First-principles data

At the EAM (force field) level, cubic CoPd7 [Fm-3m] shows a volume of the conventional unit cell of 459.0 Å³ and a number of atoms in the cell of 32. According to GFN1-xTB (tight binding), In3BP4 [Amm2] has a unit cell volume (16 atoms) of 363.7 Å³. At the r2SCAN meta-GGA level, trigonal Ba5Al12SnO24 [P3] shows a unit cell volume of 625.8 Å³, a number of formula units Z of 1 and a volume per atom of 14.90 Å³. According to DFT (PBEsol), tetragonal Mn2Pt3Ni3 [P4mm] has a unit cell volume (Z = 1) of 102.0 Å³ and a volume per atom of 12.75 Å³. According to rSCAN, rhombohedral Sn4PbGe5 [R3m] has a unit cell volume (hexagonal axes) of 890.4 Å³, a number of formula units Z of 3 and a volume per atom of 29.68 Å³. According to EAM (force field), trigonal Ti3Cu4Al2 [P-3m1] has a cell volume (Z = 1) of 135.9 Å³. At the r2SCAN meta-GGA level, trigonal ZnMoN2 [P3m1] shows a volume of the conventional unit cell (8 atoms) of 81.52 Å³ and a volume per atom of 10.19 Å³. According to PET-OMat-S (machine-learned potential), monoclinic Mo6MnFeAl4C4 [Cm] has a cell volume (Z = 2) of 407.5 Å³ and a volume per atom of 12.74 Å³. At the r²SCAN+D4 level, tetragonal As4O9F2 [I4/m] shows a volume of the conventional unit cell of 401.4 Å³ and a number of atoms in the cell of 30. At the rigid-ion Morse (force field) level, rhombohedral MnZrO3 [R-3] shows a conventional cell volume (hexagonal axes, 30 atoms) of 380.7 Å³. According to r2SCAN meta-GGA, tetragonal SrIr2Ge2 [I4/mmm] has a unit cell volume of 190.4 Å³, a number of formula units Z of 2 and a volume per atom of 19.04 Å³. According to HISS, ScSi2 [P21/m] has a unit cell volume (Z = 2) of 99.36 Å³. According to r²SCAN+rVV10, triclinic CuMoTe2S6 [P1] has a unit cell volume of 1953 Å³, a number of formula units Z of 8 and a volume per atom of 24.41 Å³. According to vdW-DF3-opt2, AgAuTe4 [P2/c] has a cell volume (12 atoms) of 334.9 Å³. At the SevenNet-l3i5 (machine-learned potential) level, hexagonal Ag4MgGe [P-6m2] shows a volume of the unit cell of 110.2 Å³ and a number of formula units Z of 1. According to r2SCAN meta-GGA, tetragonal Rh4Ir4Pt [I4/mmm] has a unit cell volume of 253.6 Å³, a number of atoms in the cell of 18 and a volume per atom of 14.09 Å³. According to PET-OMat-S (machine-learned potential), hexagonal Sc6RuSe2 [P-62m] has a unit cell volume (Z = 1) of 182.4 Å³ and a volume per atom of 20.27 Å³. At the r2SCAN meta-GGA level, hexagonal Ti2W3N6 [P6_322] shows a volume of the unit cell of 226.8 Å³ and a number of formula units Z of 2. According to r2SCAN meta-GGA, trigonal TiMoGe [P3m1] has a cell volume V of 49.61 Å³, a number of formula units Z of 1 and a volume per atom of 16.54 Å³. According to rev-vdW-DF2, monoclinic HfSnS4 [Cm] has a unit cell volume (12 atoms) of 273.9 Å³ and a volume per atom of 22.82 Å³. According to r²SCAN+D3(BJ), cubic titanium ditelluride (TiTe2) [Pa-3] has a cell volume V (Z = 4) of 324.6 Å³. According to r2SCAN meta-GGA, cubic SZO has a unit cell volume of 70.99 Å³, a number of atoms in the cell of 5 and a volume per atom of 14.20 Å³. According to GFN1-xTB (tight binding), trigonal Sn5Si [P-3m1] has a unit cell volume of 382.9 Å³, a number of atoms in the cell of 12 and a volume per atom of 31.91 Å³. According to DFT (PBEsol), TiTaCo6 [Fm-3m] has a unit cell volume of 360.2 Å³ and a number of atoms in the cell of 32.